DFT results

We ran rVV10 on In₂AsP (P4/mmm, tetragonal) and found that its conventional cell volume is 92.12 Å³ and its number of atoms in the cell is 4.
We ran DFT (PBEsol) on LaIr3GeSi (P6/mmm) and found that its volume of the unit cell is 204.0 Å³ and its number of atoms in the cell is 12.
When tetragonal ErPO₄ is calculated with r2SCAN+D3, the volume of the unit cell (24 atoms) is 276.7 Å³.
We ran HSE06 hybrid DFT on TiMo2CN2 (P3m1) and found that its unit cell volume (Z = 1) is 59.27 Å³.